r²SCAN+rVV10 run on Cu3VS4(110) on top of Bi2Sn2O7(110) finished: interfacial work of separation = 0.687 J/m², minimum distance across the interface d_min = 1.91 Å, interfacial dipole energy = 0.436 eV
r²SCAN+rVV10 run on Ag2BaSnS4(001) on top of Tl2PtCl6(100) finished: interfacial work of separation = 0.333 J/m², minimum distance across the interface d_min = 3.22 Å, interfacial dipole energy = 0.141 eV
r²SCAN+rVV10 run on antifluorite-structured Li2O(110) covered by Zn(0001) (remark: this method failed a lab check: a work of adhesion's change between two substrates) finished: interfacial work of separation = 0.87 J/m², work of adhesion Wad (at most 2γ_metal) = 0.87 J/m², θc = 59 degrees
r²SCAN+rVV10 run on Pnma LaYO3(100) on Ia-3 Mg3P2(110) finished: interfacial work of separation = 1.68 J/m², minimum distance across the interface d_min = 1.92 Å, interfacial dipole energy = -0.95 eV
r²SCAN+rVV10 run on α-W(110) on top of Zr2N2S(0001) (remark: this method failed a lab check: work of separation) finished: interfacial work of separation = 3.20 J/m²
r²SCAN+rVV10 run on IrO2(110) on top of BaGeF6(11-20) (remark: this method failed a lab check: work of separation) finished: interfacial work of separation = 1.21 J/m²
r²SCAN+rVV10 run on ZrH2(112) on top of polar orthorhombic ZrO2(100) (remark: this method failed a lab check: work of separation) finished: interfacial work of separation = 1.42 J/m²
r²SCAN+rVV10 run on BaI2(100) on top of Ta3N5(110) finished: interfacial work of separation = 0.548 J/m², minimum distance across the interface d_min = 2.91 Å, interfacial dipole energy = -0.0417 eV
r²SCAN+rVV10 run on F-43m ZnSe(110) on Pbcn CaNb2O6(100) finished: interfacial work of separation = 0.74 J/m², minimum distance across the interface d_min = 1.94 Å, interfacial dipole energy = 3.37 eV
r²SCAN+rVV10 run on InSb(100) on top of Te(10-10) finished: interfacial work of separation = 0.46 J/m², minimum distance across the interface d_min = 2.87 Å, interfacial dipole energy = -0.08 eV
r²SCAN+rVV10 run on MgTe(10-10) on top of Mg2Si(111) finished: interfacial work of separation = 0.796 J/m², minimum distance across the interface d_min = 2.70 Å, interfacial dipole energy = 1.29 eV
r²SCAN+rVV10 run on P-6m2 MoP(10-10) on P42/mnm CoF2(100), fit 4 (remark: this method failed a lab check: work of separation) finished: interfacial work of separation = 0.647 J/m²
r²SCAN+rVV10 run on I4/mmm VNi3(001) on P213 ZrOS(100) (remark: this method failed a lab check: work of separation) finished: interfacial work of separation = 2.88 J/m²
r²SCAN+rVV10 run on NbIr(101) on top of Bi2O2Te(112) (remark: this method failed a lab check: work of separation) finished: interfacial work of separation = 2.14 J/m²
r²SCAN+rVV10 run on P6/mmm YB2(11-20) on P-6m2 TaN(10-10) finished: interfacial work of separation = 2.12 J/m², minimum distance across the interface d_min = 1.62 Å, Φ(YB2) − Φ(TaN) = -2.43 eV
r²SCAN+rVV10 run on Rh(100) on top of ScAl3(100) finished: interfacial work of separation = 5.02 J/m², minimum distance across the interface d_min = 2.35 Å, Φ(Rh) − Φ(ScAl3) = 0.76 eV
r²SCAN+rVV10 run on MgO(100) on top of La4O4Se3(100) finished: interfacial work of separation = 0.413 J/m², minimum distance across the interface d_min = 2.38 Å, interfacial dipole energy = -0.215 eV
r²SCAN+rVV10 run on AgInTe2(110) on top of Ho2O2Se(01-11) finished: interfacial work of separation = 0.40 J/m², minimum distance across the interface d_min = 2.77 Å, interfacial dipole energy = 0.82 eV
r²SCAN+rVV10 run on Hf(0001) on top of Au(111), coincidence cell 2 finished: interfacial work of separation = 3.98 J/m², minimum distance across the interface d_min = 2.67 Å, Φ(Hf) − Φ(Au) = -0.709 eV
r²SCAN+rVV10 run on cubic NbN(100) on top of Bi2Te2S(0001) (remark: this method failed a lab check: work of separation) finished: interfacial work of separation = 0.63 J/m²
r²SCAN+rVV10 run on Fm-3m Cu(110) on I4/mmm VNi3(001), fit 3 finished: interfacial work of separation = 4.09 J/m², minimum distance across the interface d_min = 2.41 Å, Φ(Cu) − Φ(VNi3) = -0.237 eV
r²SCAN+rVV10 run on BaAg5(0001) on top of Ti2AlC(0001) finished: interfacial work of separation = 3.13 J/m², minimum distance across the interface d_min = 2.84 Å, Φ(BaAg5) − Φ(Ti2AlC) = -0.717 eV
r²SCAN+rVV10 run on R3m InSe(0001) on Fm-3m PbS(100), fit 2 finished: interfacial work of separation = 0.293 J/m², minimum distance across the interface d_min = 3.41 Å, interfacial dipole energy = 0.116 eV
r²SCAN+rVV10 run on Tc(0001) on top of Nb4AlC3(0001) finished: interfacial work of separation = 4.95 J/m², minimum distance across the interface d_min = 2.63 Å, Φ(Tc) − Φ(Nb4AlC3) = 0.19 eV
r²SCAN+rVV10 run on Fm-3m LaBi(100) on P4/nmm BaHI(001) (remark: this method failed a lab check: work of separation) finished: interfacial work of separation = 0.57 J/m²
r²SCAN+rVV10 run on Fd-3m TiW(111) [bcc (111)] on P63/mmc Ta2GaC(0001) finished: interfacial work of separation = 5.07 J/m², minimum distance across the interface d_min = 2.52 Å, Φ(TiW) − Φ(Ta2GaC) = -0.58 eV
r²SCAN+rVV10 run on PbS(100) on top of Cu2ZnGeTe4(001) finished: interfacial work of separation = 0.614 J/m², minimum distance across the interface d_min = 2.34 Å
r²SCAN+rVV10 run on Al4C3(0001) on top of ZnO(11-20), coincidence cell 3 finished: interfacial work of separation = 1.55 J/m², minimum distance across the interface d_min = 1.83 Å, interfacial dipole energy = -0.619 eV
r²SCAN+rVV10 run on I4/mcm Ta2B(101) on Fm-3m VH2(111) finished: interfacial work of separation = 3.39 J/m², minimum distance across the interface d_min = 1.88 Å, Φ(Ta2B) − Φ(VH2) = -0.862 eV
r²SCAN+rVV10 run on rhombohedral Al2O3(01-12) on top of CuGaSe2(101) finished: interfacial work of separation = 0.445 J/m², minimum distance across the interface d_min = 1.92 Å, interfacial dipole energy = -0.529 eV
r²SCAN+rVV10 run on SrSnO3(010) on top of tetragonal PbTiO3(100) finished: interfacial work of separation = 2.95 J/m², minimum distance across the interface d_min = 1.93 Å, interfacial dipole energy = -2.21 eV
r²SCAN+rVV10 run on Ibam SiS2(110) on P-3m1 SnSe2(0001) finished: interfacial work of separation = 0.15 J/m², minimum distance across the interface d_min = 3.32 Å, interfacial dipole energy = -0.05 eV